TeO3 (R32, #155)
functional: r2SCAN+rVV10
electron mass in the lightest direction: 0.33 mₑ
electron mass in the heaviest direction: 0.47 mₑ
electrons' distance to the next band at their edge: 1.23 eV
electrons' least distance to the next band, among the states near their edge: 0.87 eV
distance from the electrons' edge to the other spin's: 0.00 eV
hole mass in the lightest direction: 6.09 mₑ